{"compound": "LiMnAsO4", "space_group": "Pnma", "method": "HSE06 hybrid DFT", "calculated energy gap [eV]": 3.8}
{"compound": "ZrCu2Zn3", "space_group": "P63/mmc", "method": "r2SCAN meta-GGA", "occupation n_4d per Zr atom": 3.6, "EF-referenced center of mass of the occupied Zr 4d partial DOS [eV]": -2.11, "occupation n_3d per Cu atom": 9.7, "EF-referenced center of mass of the occupied Cu 3d partial DOS [eV]": -3.44, "occupation n_3d per Zn atom": 10, "EF-referenced center of mass of the occupied Zn 3d partial DOS [eV]": -7.53}
{"compound": "untwinned (type-A) CoSi2(111)/Si(111) heterointerface with Ga atoms occupying Si sites", "system": "1.95×10¹⁴ atoms/cm²", "method": "HSE06 hybrid DFT", "remark": "an idealized interface; the same calculation in r2SCAN failed its lab check", "ΦBn [eV]": 0.59, "p-type Schottky barrier height [eV]": 0.57}
{"compound": "triclinic K2MgZrSe3S", "space_group": "P1, no. 1", "method": "SCAN+rVV10", "remark": "doubtful: it includes the strain energy of another functional's geometry", "formation enthalpy [eV/atom]": -1.6}
{"compound": "monoclinic La6BiAs3Te2", "space_group": "C2/m, no. 12", "method": "r2SCAN+rVV10", "ρ × λ (worst axis) [×10⁻¹⁶ Ω m²]": 31.4}
{"compound": "RhI2Cl", "space_group": "C2/m", "method": "r2SCAN+rVV10", "dNN(Rh–Cl) [Å]": 2.41, "dNN(Rh–I) [Å]": 2.63}
{"compound": "LaRhGe3", "space_group": "I4mm", "system": "(100) surface", "method": "r2SCAN meta-GGA", "γ_surf [J m-2]": 1.0}
{"compound": "w-aluminum nitride", "system": "pair made of a substitutional Ge impurity at the Al site and an Al vacancy defect (Ge_{Al}–v_{Al})", "method": "r2SCAN meta-GGA", "lowest obtained energy ΔE_min at 4.37 Å defect spacing and charge -2, measured from the closest-pair configuration [eV]": 0.47}
{"compound": "monoclinic Cu3ScAl2O6", "space_group": "C2/m, no. 12", "method": "r2SCAN meta-GGA", "mean Al–neighbor distance (6 nearest neighbors) [Å]": 1.920, "mean Sc–neighbor distance (6 nearest neighbors) [Å]": 2.100}
{"compound": "rhombohedral Mg3PdZn8", "space_group": "R3m, no. 160", "method": "r2SCAN meta-GGA", "G-modulus [GPa]": 51.2, "elastic modulus (E) [GPa]": 129, "Poisson's ratio": 0.26, "theoretical density [g/cm3]": 6.36, "bulk modulus [GPa]": 88.7, "universal anisotropy index (5G_V/GR + KV/KR − 6)": 0.16}
{"compound": "tetragonal Hf2Ru4SnGe", "space_group": "P4/mmm, no. 123", "system": "(111) facet", "method": "r2SCAN meta-GGA", "E_vac − EF [eV]": 3.8}
{"compound": "rhombohedral La7ZnCl12", "space_group": "R-3, no. 148", "method": "HSE06 hybrid DFT", "remark": "HSE06 closes the semilocal gap, though in our runs on magnetic salts it nearly always widened so narrow a gap, so its electrons may have settled in another state", "calculated energy gap [eV]": 0.0}